Computed values

When a Mg_i center in MgZrN2 (I41/amd, no. 141) (defect formation energy minimized over growth conditions) is calculated with r2SCAN with HSE06 band edges (remark: further charges may be stable), the formation energy in the +2 charge state with the Fermi level at the valence band maximum is 1.57 eV, the formation energy in the +1 charge state with the Fermi level at the valence band maximum is 3.16 eV and the formation energy in the 0 charge state with the Fermi level at the valence band maximum is 4.75 eV.
We ran DFT-r2SCAN on half-Heusler HfNiSi (temperature: 300) and found that its c-axis phonon thermal conductivity κ_ph at T = 300 K (Boltzmann transport equation, r²SCAN meta-GGA) is 29.96 W/m·K.
We ran DFT-r2SCAN on Ac2BeO4 (P21/c, no. 14) and found that its incompressibility is 116 GPa.
When Mn16SnGe (C2/m, no. 12) (+1.2% strain applied along the [010] axis) is calculated with DFT-r2SCAN, the unit-cell parameter a is 8.318 Å, the length of lattice vector b is 7.647 Å, the lattice parameter c is 7.018 Å, the mass per unit volume is 8.774 g cm⁻³, the mean nearest-neighbour (NN) spacing is 2.328 Å and the minimum first-shell coordination distance d_min of Ge is 2.563 Å.
We ran DFT-r2SCAN on Fe2IrAl2 (I4/mmm) and found that its mass per unit volume is 9.29 g cm⁻³, its energy above the convex hull of competing phases is 22 meV/atom, its cohesive energy (E_coh) is 5.27 eV/atom and its electronic density of states at the Fermi level N(E_F) is 0.50 per eV per atom.
We ran DFT-r2SCAN on a-Zr–Ti–B (77 at.% Zr, 16 at.% Ti and 7 at.% B) (remark: a learned potential made the glass; some cells are partly ordered) and found that its dens. is 6.17 g cm⁻³.
When LaScPd2Zn2 (P-3m1, no. 164) is calculated with DFT-r2SCAN, the spectral width of the hyperbolic regime is 0.00 eV and the mean imaginary dielectric constant ε₂ due to interband transitions at wavelengths of 800 to 2500 nm is 42.
We ran DFT-r2SCAN on Zr2PdZn (P4/mmm, no. 123) and found that its CIELAB lightness is 80, its colour parameter a* is -2, its b* value is 10 and its chroma (C*_ab) is 11.
When Pd14PtSe (Amm2, no. 38) is calculated with DFT-r2SCAN, the Pd-4d N(E_F) per eV per Pd atom is 1.28, the Pt-5d N(E_F) per eV per Pt atom is 1.49 and the Se-4p N(E_F) per eV per Se atom is 0.58.
We ran MACE-MPA-0 (machine-learned potential) on PbSi6C2Ge5 (R3m, no. 160) and found that its incompressibility is 77 GPa.
When CaIn2Se4 (Cmcm, no. 63) is calculated with r2SCAN+rVV10, the Bader partial charge averaged over Ca sites is 1.51 e, the Bader partial charge averaged over In sites is 1.25 e and the Bader partial charge averaged over Se sites is -1.00 e.
We ran r2SCAN+U on Fr2NiF5 (P4/mmm, no. 123) and found that its m_e* is 19.00 m_e.
We ran DFT-r2SCAN on Ba2GeSi3O10 (P21, no. 4) and found that its elastic stiffness C11 is 78.2 GPa, its elastic stiffness C12 is 38.5 GPa, its elastic stiffness C13 is 21.2 GPa, its elastic stiffness C22 is 99.7 GPa, its elastic stiffness C23 is 35.5 GPa and its elastic stiffness C33 is 137 GPa.
We ran r2SCAN+rVV10 with HSE06 band edges on tetragonal Nb5Se4(110) on monoclinic AlWO4(20-1) (remark: this method failed a lab check: a barrier's change between two metals on one substrate) and found that its Schottky barrier to the conduction band is 0.332 eV and its Schottky barrier to the valence band is 2.00 eV.
When CsMg4Sb3 (P4/mmm) (at 2 GPa) is calculated with BLYP, the average volume per atom is 32 Å³/atom.
We ran DFT-r2SCAN on RbNaHgF6 (P312) and found that its N_v at 300 K is 1.9e+21 cm^-3, its splitting between the top valence band and the next same-spin band is 0.00 eV and its magnitude of the VBM offset between spin channels is 0.82 eV.